Computed values

GaAlSTeSe (P1), -0.5% (100) biaxial strain; DFT-PBEsol; strong optical absorption onset E_onset at 10 μm⁻¹ 2.401 eV; reflectance at 589 nm 30.71 %; real refractive index (589 nm) 3.482; Im(ñ) at 589 nm 0.113; real refractive index (193 nm) 1.645; Im(ñ) at 193 nm 2.322
Fm-3m sodium chloride (100)/I-42m Cu2CdGeTe4 (001) interface; r2SCAN+rVV10; work of separation W_sep 0.230 J m-2; shortest nearest-neighbor distance across the interface 2.42 angstrom; interfacial dipole -0.372 eV
cubic NiP2 (Pa-3), holes; HSE06 with spin–orbit coupling; S at carrier concentration 1e+18 cm⁻³ and T = 600 K 112 μV/K; S at carrier concentration 1e+19 cm⁻³ and T = 600 K 117 μV/K; S at carrier concentration 1e+20 cm⁻³ and T = 600 K 141 μV/K; S at carrier concentration 1e+21 cm⁻³ and T = 600 K 95 μV/K
AgAl5Te8 (F-43m); r2SCAN+rVV10; rate of change of the band gap with pressure 53.0 meV/GPa; calculated band gap volume deformation potential -2.98 eV; calculated change in the smallest direct energy gap per unit volumetric strain -3.57 eV; bulk modulus under hydrostatic loading 56.2 GPa
Mg2Ta2O7 (P-1); DFT (r2SCAN); ratio of bulk modulus to shear modulus 2.22; compressional wave velocity 5.54 km/s; speed of sound (transverse waves) 2.94 km/s; mean sound velocity v_m 3.28 km/s; T_Debye 420 K; theoretical minimum κ_L 1.2 W/m-K
GeGaAsTe (P3m1); PET-OMAD-S+D3(BJ) (machine-learned potential) (remark: doubtful: it relaxed to a cell whose proportions differ from the given one's by over 8%); lowest zone-center optical phonon frequency (negative if imaginary) 47.10 cm^-1
RbKCaH4 (I4mm); DFT (r2SCAN); distance to the convex hull 18 meV per atom; cohesion energy 2.29 eV per atom; mass per unit volume 1.96 g cm⁻³
Ag2GaAlSe4 (I-4); a thermal average over PBEsol's bands (fitted to HSE06's); electron conductivity mass m*_c from the HSE06 band structure 0.157 m₀
Cmcm magnesium dititanate (110)/Pnma yttrium scandate (110) interface; r2SCAN+rVV10; work of separation W_sep 1.62 J m-2; shortest nearest-neighbor distance across the interface 1.78 angstrom; interfacial dipole 1.47 eV
Al2AsSb (P3m1), -0.5% (0001) biaxial strain; TM; strain-induced change in total energy 0.561 meV per atom; average in-plane normal stress (+ tensile, − compressive) -0.704 GPa
Hf2ZrFe (Cmcm); r2SCAN with spin–orbit coupling; Hf orbital moment for magnetization along the a axis -0.010 μ_B; Fe orbital moment for magnetization along the a axis 0.030 μ_B; zirconium orbital moment m_orb for S ∥ c -0.003 μ_B; iron orbital moment m_orb for S ∥ c 0.027 μ_B
MnCr3P6Te2O24 (P1); r2SCAN+U; depth of the opposite-spin VBM below the overall VBM 0.39 eV; spin splitting between the conduction band edges 0.49 eV
antiperovskite Fe3PtN; DFT (r2SCAN); average volume per atom 11.4 Å³/atom
NaAgPtBr6 (P312); DFT-PBEsol (remark: doubtful); mean electronic dielectric constant ε_∞ 5.263; direction-averaged n(0) 2.294
AlB2-type HfB2; r2SCANh; shear modulus (isotropic average) 261 GPa; aggregate Young's modulus 587 GPa; ν (polycrystalline) 0.125; c11 637 GPa; c12 63.0 GPa; c13 121 GPa; vs measured: shear modulus = 228 GPa, Young's modulus = 480 GPa (hexagonal), Poisson's ratio = 0.12 (AlB2 type)
YBSe3 (P21/c); r2SCAN shifted to the HSE06 gap; static refractive index n(0) 2.66; ε_∞ 7.10; real refractive index (589 nm) 2.92; optical anisotropy Δn in the long-wavelength limit 0.125; optical birefringence at 589 nm 0.180; direct optical absorption onset E_onset at 1 μm⁻¹ 2.46 eV
Ba2MnTeO6 (Fm-3m); r2SCAN+U and HSE06; maximum polar LO phonon wavenumber 681 cm^-1
Mn2ZnN (Cmcm); DFT (r2SCAN); worst-axis resistivity scaling figure of merit ρ_0 × λ 25.8 ×10⁻¹⁶ Ω m²
Zr3Te2 (I4/mmm); r2SCAN+D3(BJ)-ATM; average volume per atom 25.7 Å³/atom
MnCuAl2 (P4/mmm); DFT (r2SCAN); position of the reflectivity dip 550 nm; reflectance at the dip minimum 56 %
Ca2CrTaO6 (P21/c), at 600 K; r2SCAN+U; force from third-order IFCs as % of that from second-order IFCs at classical thermal displacements 20; percentage contribution of four-phonon processes to the scattering of heat-carrying phonons 11; 100 × κ_C/(κ_P + κ_C) 20
Y4ScRu5 (P4/mmm); DFT (r2SCAN); worst-axis resistivity scaling figure of merit ρ_0 × λ 10.3 ×10⁻¹⁶ Ω m²
CaSn2Te4 (Cmcm); r2SCAN+rVV10; intensity reflection coefficient at 450 nm 51 %; intensity reflection coefficient at 550 nm 47 %; intensity reflection coefficient at 633 nm 49 %; intensity reflection coefficient at 650 nm 49 %
Ho2NiSn6 (Cmmm); DFT (r2SCAN) (remark: metallic, and in good metals electrons carry most of the heat); electronic thermal conductivity LσT at 300 K (Wiedemann–Franz) 41 W/m-K; ratio of bulk modulus to shear modulus 1.57; compressional wave velocity 3.93 km/s; speed of sound (transverse waves) 2.30 km/s; mean sound velocity v_m 2.55 km/s; T_Debye 264 K; theoretical minimum κ_L 0.57 W/m-K
Ta2W (Cmcm), (001) surface plane, thickness t = 9.2 Å; hybrid DFT (HSE06) (remark: doubtful: it includes the strain energy of another functional's geometry); surface energy γ 2.94 J m-2
Na2LiGaBr4 (Imma); r2SCAN+rVV10; distance to the convex hull 87 meV per atom; cohesion energy 3.02 eV per atom; mass per unit volume 3.56 g cm⁻³
SrLaSbTe (R3m); r2SCAN and r2SCAN+rVV10 (remark: signs depend on the cell's orientation); r33 (electronic contribution) -0.76 pm/V; r13 (electronic contribution) 0.35 pm/V; r51 (electronic contribution) 0.41 pm/V; r22 (electronic contribution) -1.04 pm/V
MnTa3(PO4)6 (P1); r2SCAN+U; Mn-site μ_spin magnitude (incl. SOC) 3.34 μ_B; net spin magnetic moment including spin–orbit interaction 4.00 μB per formula unit
HgBeTe2 (I-42d), N dopant on a Te site (N_{Te}), at the defect's most favorable μ limit; r2SCAN+rVV10 with HSE06 band edges; formation energy with the Fermi level at midgap 2.84 eV
Hf2TiN (Immm); DFT (r2SCAN); bulk modulus K 166 GPa
LiV2Se4 (C2/m); DFT (r2SCAN); enthalpy of formation -1.02 eV per atom
GdGeSbO6 (P312); DFT (r2SCAN); Ge 4p orbital occupancy per atom 0.9; normalized first moment of the occupied Ge 4p projected density of states about the VBM -3.98 eV; Sb 5s orbital occupancy per atom 0.7; normalized first moment of the occupied Sb 5s projected density of states about the VBM -7.41 eV; Sb 5p orbital occupancy per atom 1.1; normalized first moment of the occupied Sb 5p projected density of states about the VBM -4.09 eV